{"formula": "amorphous Mg₀.₈Si₀.₂O₀.₇₃N₀.₃₁ on 1L-MoS₂", "xc": "r2SCAN meta-GGA", "remark": "a learned potential made the glass; this method failed its lab check", "ρ (insulator) [g/cm³]": 2.821, "ε∞ of the gate dielectric": 3.196}
{"formula": "(010)-oriented monoclinic Sc₂Ti₂O₇ surface", "sg": "C2/m", "case": "terminated by Sc over 2 O", "xc": "r2SCAN meta-GGA", "offset of occupied surface levels above the VB edge [eV]": 0.40, "tensile surface stress τ averaged over in-plane directions [N/m]": 0.1}
{"formula": "orthorhombic SrAg₂GeS₄", "sg": "I222", "xc": "r2SCAN meta-GGA", "Fröhlich α (electrons)": 1.15, "electron polaron stabilization energy [meV]": 27, "polaron mass for electrons [m_e]": 0.33, "hole–LO-phonon Fröhlich coupling αh": 1.49, "polaronic binding energy of a hole [meV]": 35, "hole polaron effective mass [m_e]": 0.59}
{"formula": "tetragonal Co₃AgAu₃", "sg": "I4mm", "xc": "PET-OMat-S (machine-learned potential)", "bulk elastic modulus [GPa]": 136}